Computed values

When CuMg2(PO4)2 in P-1, triclinic is calculated with r2SCAN meta-GGA, the 11 component of the elastic stiffness tensor in Voigt notation is 184 GPa, the 12 component of the elastic stiffness tensor in Voigt notation is 70.6 GPa, the 13 component of the elastic stiffness tensor in Voigt notation is 62.9 GPa, the 22 component of the elastic stiffness tensor in Voigt notation is 141 GPa, the 23 component of the elastic stiffness tensor in Voigt notation is 57.5 GPa and the 33 component of the elastic stiffness tensor in Voigt notation is 176 GPa.

When Ti5Ge2 in P2_1/m, monoclinic (spin-unpolarized) is calculated with r2SCAN+rVV10, the cell volume per atom is 16.3 Å^3/atom.

We ran r2SCAN meta-GGA on Au4SnP10 in R3m, rhombohedral and found that its formation energy from the elements is -0.13 eV atom⁻¹.

When Cs2TiTe2Se in P-1, triclinic is calculated with r2SCAN + spin-orbit coupling, the VB spin splitting is 0.00 meV, the spin-splitting parameter α of the valence band is 0.00 eV Å, the spin splitting ΔCB is 0.00 meV and the spin-splitting coefficient α for conduction electrons is 0.00 eV Å.